Crystal, Method, Cell volume (Z = 4) [Å³]
perovskite GdVO3, r²SCAN, 229.8